Simulation summary

1. Nb4Zr (#12): hybrid DFT (HSE06) E_f 0.08 eV atom⁻¹
2. Ni3AsSe (#26): DFT (r2SCAN) number of 4p electrons per selenium atom in filled states 4.5, mean energy of the filled selenium 4p states measured from the Fermi level -4.86 eV
3. C8H12Br2N5ORe (#2): r²SCAN+rVV10 E_f -0.12 eV atom⁻¹
4. Zn4Ag4Mg (#139): DFT (r2SCAN) mean atoms-in-molecules (AIM) charge on Mg 1.59 e, mean atoms-in-molecules (AIM) charge on Ag -0.46 e, mean atoms-in-molecules (AIM) charge on Zn 0.07 e
5. VMnFe4 (F-43m): PBEsol+SOC (remark: doubtful) net spin moment 1.74 μB per atom
6. rutile GeO2 (P42/mnm), Si on Ge's site next to a vacancy of Ge: hybrid DFT (HSE06) (remark: Si_Ge–v_Ge(+2) can rearrange into a lower defect; Si_Ge–v_Ge can rearrange into a lower defect) metastable transition level ε(+2/+1) measured from the VBM 0.35 eV, metastable transition level ε(+2/+1) measured down from the CBM 3.39 eV
7. Ta4N5 (#87), neutral Va_{N}: r²SCAN with the RPA's correction nitrogen vacancy energy E_vac with the random-phase approximation (RPA) correction 2.58 eV
8. cubic perovskite HfPbO3(210) slab: DFT (r2SCAN) (remark: perhaps lowered by a distortion) γ_surf 1.04 J/m²
9. InAu2Cu2 (#12): DFT (r2SCAN) unscreened Drude plasma energy 8.34 eV, unscreened plasma energy (minimum over polarisation directions) 7.98 eV, −ε′/ε″ (633 nm) 1.2, fraction of incident sunlight absorbed by an opaque specimen 22 %, luminous transmittance T_lum for a 10 nm thin film 36 %, hyperbolic spectral bandwidth Δ(ħω) 0.00 eV
10. Cmcm InPO4 (011) on top of Pna21 CdP2 (100): r²SCAN+rVV10 minimum atom–atom distance between film and substrate 2.19 angstrom
11. hexagonal close-packed Sm: DFT (r2SCAN) D(EF) 1.20 per eV per atom
12. Al5Zn3Sr2 (#115): DFT (r2SCAN) (remark: metallic, and in good metals electrons carry most of the heat) electronic thermal conductivity LσT at 300 K (Wiedemann–Franz) 40 W/mK, Pugh ratio (K/G) 1.63, longitudinal speed of sound 5.18 km s⁻¹, transverse speed of sound 3.01 km s⁻¹, Debye velocity 3.34 km s⁻¹, TD 360 K, minimum phonon thermal conductivity 0.82 W/mK
13. B6P (#166): r²SCAN+rVV10 computed minimum direct band gap 2.71 eV
14. I-4 Cu2ZnSnSe4(100) on Fm-3m KI(100): r²SCAN+rVV10 with HSE06 band edges valence band step from the substrate to the film 0.05 eV, conduction band step from the substrate to the film -3.90 eV
15. Sn3TiS6Se2 (#12): DFT (r2SCAN) computed lowest direct bandgap 0.615 eV
16. ZnLaGeF (#129): DFT (r2SCAN) imaginary part of the interband dielectric function at 0.5 eV 6.3, imaginary part of the interband dielectric function at 0.75 eV 3.7, imaginary part of the interband dielectric function at 1 eV 3.1, imaginary part of the interband dielectric function at 1.25 eV 5.0, imaginary part of the interband dielectric function at 1.5 eV 8.6, imaginary part of the interband dielectric function at 2 eV 12